Computed values

monoclinic Al2Cu2S3Te in C2 | mBJ | directionally averaged hole effective mass (harmonic mean) 0.814 mₑ